DFT-r2SCAN predicts that a neutral Si monovacancy (VSi) (site 11 of 15) in ordered Sn₀.₀₆₂₅Si₀.₉₃₇₅ (P3m1) (64 atoms/cell) (remark: doubtful: the cells may differ in a second way, such as a distortion that only some of them made, so their differences needn't come from the stated change) has an average outward breathing displacement of the defect's nearest neighbours of 0.200 angstrom and a maximum host-atom displacement of 0.857 angstrom.

DFT-r2SCAN predicts that a neutral Nb monovacancy (VNb) in Nb₃Mo₅ (Im-3m) (32 atoms/cell) has an average outward breathing displacement of the defect's nearest neighbours of -0.038 angstrom and a maximum host-atom displacement of 0.039 angstrom.

DFT-r2SCAN gives a neutral Ti vacancy (site 2 of 2) in NbTi3O8 (C2/m) (36-atom cell) an average outward breathing displacement of the defect's nearest neighbours of 0.162 angstrom and a maximum host-atom displacement of 0.209 angstrom.

DFT-r2SCAN predicts that a neutral Sc monovacancy (VSc) (site 3 of 3) in YSc₃C₂S₂ (P3m1) (32 atoms/cell) has an average outward breathing displacement of the defect's nearest neighbours of 0.109 angstrom and a maximum host-atom displacement of 0.188 angstrom.

DFT-HSE06 predicts that a neutral Sc monovacancy (VSc) in Y₄Sc₂O₉ (C2/m) (30 atoms/cell) has an average outward breathing displacement of the defect's nearest neighbours of -0.249 angstrom and a maximum host-atom displacement of 0.876 angstrom.

DFT-r2SCAN gives a neutral O vacancy (site 2 of 8) in Mg4CdZn3O8 (P3m1) (48-atom cell) an average outward breathing displacement of the defect's nearest neighbours of -0.085 angstrom and a maximum host-atom displacement of 0.431 angstrom.